At the a dielectric-dependent hybrid + spin-orbit coupling level, the β-Ga0.75Al1.25O3/β-Ga1.25Al0.75O3 heterojunction (substrate: β-Ga1.25Al0.75O3(001)) (remark: this method failed a lab check: barrier for holes) shows a valence band offset (β-Ga0.75Al1.25O3 relative to β-Ga1.25Al0.75O3) of -0.152 eV.
At the r2SCAN+rVV10 level, non-crystalline 91TiO2·9SiO2 (remark: a learned potential made the glass) shows an average Z*(O) of -2.58 e, an average Z*(Si) of 4.03 e and an average Z*(Ti) of 5.27 e.
According to r2SCAN+rVV10, amorphous Si89H11 at 2.263 g/cm³ (remark: a learned potential made the glass) has a harmonic heat capacity at 500 K of 0.874 J g⁻¹ K⁻¹ and a harmonic heat capacity at 600 K of 0.902 J g⁻¹ K⁻¹.
At the DFT-PBEsol level, AlCd2NO2 (space group Cmc21, #36) shows a frequency of the lowest Γ-point optical mode (negative values denote imaginary frequencies) of 69.94 cm-1.
According to r2SCAN + spin-orbit coupling, In2S3 (space group R-3c) (remark: The undoped crystal's own electrons and holes change the coefficient by 10 μV/K or more up to 10¹⁸ per cm³ at 900 K, and the second set's often at heavier doping and lower temperature too. Those values hang on the gap, and on giving electrons and holes the same relaxation time. r2SCAN usually makes a gap too narrow. HSE06 gives these bands a gap of 1.40 eV) has an undoped Seebeck coefficient at 600 K in the density-of-states scattering model of -772 μV K⁻¹ and an undoped Seebeck coefficient at 900 K in the density-of-states scattering model of -481 μV K⁻¹.
According to DFT (r2SCAN), InAu6Zr2 (space group C2/m, #12) has an imaginary part of the dielectric constant due to interband transitions at 3 eV of 15 and an imaginary part of the dielectric constant due to interband transitions at 5 eV of 12.
According to r2SCAN+U, PtTiF4 (space group P21/c) (remark: the magnetic order is undecided) has a net magnetic moment μ of 0.0 Bohr magnetons per atom.
At the DFT (r2SCAN) level, InZn2Sc (space group Cmcm, #63) shows a main component Vzz of the EFG tensor at Sc of -0.51 ×10²¹ V/m², an EFG asymmetry parameter η at the Sc site of 0.80, a Sc quadrupolar coupling magnitude of 2.73 MHz, a highest NQR transition frequency for Sc of 0.544 MHz, a main component Vzz of the EFG tensor at Zn of 3.08 ×10²¹ V/m² and an EFG asymmetry parameter η at the Zn site of 0.17.
According to DFT (r2SCAN), GaPd6Sb2 (space group P-62m, #189) (remark: metallic, and in good metals electrons carry most of the heat) has a B/G of 3.83, a longitudinal speed of sound of 4.29 km s⁻¹, a S-wave velocity VS of 1.89 km s⁻¹, a mean sound speed of 2.13 km s⁻¹, a Debye temperature of 249 K and a κL,min of 0.69 W/(m K).
According to PET-OMAD-S (machine-learned potential), a neutral K vacancy defect in AuKS3 (space group C2/c, #15) (30-atom supercell, elemental reference states) has a defect formation enthalpy ΔHf of 2.6 eV.
At the SevenNet-l3i5 (machine-learned potential) level, IrCsSe2 (space group P-3m1, #164) shows a K0 of 54 GPa.
According to hybrid DFT (HSE06), WLa6O12 (space group R-3, #148) has a theoretical Eg^dir of 4.75 eV, a volumetric mass density of 6.64 g/cm³ and a ΔE vs. competing phases of -7 meV per atom.
At the DFT (r2SCAN) level, Mg2Ir3Al9 (space group Cmcm) shows a number of electrons in occupied 5d states per Ir atom of 8.3, an iridium 5d band centre (filled states only, Fermi level at zero) of -3.48 eV, a number of electrons in occupied 3p states per Al atom of 2.3 and an aluminum 3p band centre (filled states only, Fermi level at zero) of -4.01 eV.
According to r2SCAN+rVV10, La8AsP3Te4 (space group R-3m, #166) has a perceptual lightness L* of 58, a CIELAB a* of -7, a CIELAB b* (+ yellow, − blue) of -3 and a C* of 8.
At the r2SCAN + spin-orbit coupling level, electron carriers in TaCa2Na3O6 (space group Fddd, #70) shows a peak τ-scaled power factor σS²/τ at room temperature under the constraint abs(S) ≥ 100 μV K⁻¹ of 8.3 ×10¹⁰ W/(m K² s).
In the lab, Cu9In4 (P-43m) shows a = 9.097 Å (cubic). According to DFT-PBEsol, Cu9In4 (space group P-43m) has a cell length a of 9.047 Å, a volumetric mass density of 9.251 g/cm³, an average nearest-neighbor distance of 2.548 Å, a shortest Cu nearest-neighbour distance of 2.476 Å and a first-shell Cu bond distance (max.) of 3.201 Å.
According to r2SCAN+rVV10, AlPdMg (space group Pnma, #62) has a volume per atom of 16 Å³/atom.
According to MS1, NiSrSeO6 (space group P312, #149) has a theoretical band gap of 1.9 eV.
At the r2SCAN with HSE06 band edges level, Y substituting for Ca in CaCN2 (space group R-3m, #166) (in the growth regime where the defect forms most readily) (remark: further charges may be stable) shows an energy of formation for net charge +1 with the electron chemical potential at the VBM of -2.08 eV and an energy of formation for net charge -1 with the electron chemical potential at the VBM of 5.91 eV.
At the r2SCAN+rVV10 level, C2H6N2O2 (space group P21/c, #14) shows an energy spacing of the two uppermost valence bands of 0.00 eV.
At the r2SCAN+U level, K2LiPuCl6 (space group P21/c) shows an energy above hull (E_hull) of 34 meV per atom and a volumetric mass density of 3.28 g/cm³.
At the r2SCAN+rVV10 level, Rb2SiAs2 (space group Ibam, #72) shows an energy spacing of the two uppermost valence bands of 0.77 eV.
According to DFT (r2SCAN), AgAs2 (space group P21/c, #14) has a cohesion energy of 2.84 eV/atom and a volumetric mass density of 6.24 g/cm³.
According to DFT (r2SCAN), CoFeTa2 (space group Amm2, #38) has a reflectance at a wavelength of 450 nm of 54 %, a reflectance at a wavelength of 550 nm of 56 %, a reflectance at a wavelength of 633 nm of 57 % and a reflectance at a wavelength of 650 nm of 57 %.
At the r2SCAN+U and HSE06 level, CrBiO4 (space group Cmcm, #63) (remark: has imaginary modes) shows a clamped-ion dielectric permittivity ε(∞) of 4.83, a lattice contribution to the permittivity ε_latt of 21.3, a refr. index of 2.20, an optical anisotropy Δn of 0.214, an electronic zero-frequency reflectivity R(0) of 0.140 and an electronic contribution to the polarizability of 12.1 Å³ per formula unit.
At the DFT (r2SCAN) level, Fe4WGe (space group Imma, #74) shows an absolute value of the spin moment μS at the Fe site (SOC included) of 2.56 μ_B.
At the r2SCAN+rVV10 level, C16H12F6N2O2Pd (space group P-1, #2) shows a number of electrons in occupied 2p states per C atom of 2.5, a C 2p-band center vs. VBM (occupied states) of -5.59 eV, a number of electrons in occupied 2p states per O atom of 4.6, an O 2p-band center vs. VBM (occupied states) of -4.57 eV, a number of electrons in occupied 2p states per F atom of 5.1 and a F 2p-band center vs. VBM (occupied states) of -6.52 eV.
At the DFT (r2SCAN) level, the (110) surface plane of TaTi4C4 (space group I4/m, #87) (terminated by half a plane of Ta over TiC) shows a mean tensile surface stress (τ11 + τ22)/2 of 1.1 N/m.
At the DFT (r2SCAN) level, V5Rb3O14 (space group P31m, #157) shows an ωLO,max of 1055 cm-1.
At the DFT (r2SCAN) level, Al2Mg3Sr (space group C2/m, #12) shows a perceptual lightness L* of 84, a CIELAB a* of 1, a CIELAB b* (+ yellow, − blue) of -4 and a C* of 4.
At the r2SCAN+U+rVV10 shifted to the HSE06 gap level, FeUCl6 (space group C2/m) shows a threshold energy for direct absorption of 1 per micrometer of 3.14 eV, a theoretical absorption edge offset above Eg of 0.01 eV, a threshold energy for direct absorption of 10 per micrometer of 4.51 eV, a direct optical absorption coefficient α at λ = 589 nm of 0.00 per μm and a photovoltaic efficiency limit of a 0.5 μm film from direct optical transitions of 1.2 %.
At the r2SCAN+rVV10 with HSE06 band edges level, CuAlTe2(110)/trigonal SiO2(10-11), coincidence cell 2 shows a valence band offset (CuAlTe2 relative to SiO2) of 3.31 eV and a conduction band offset (CuAlTe2 relative to SiO2) of -2.44 eV.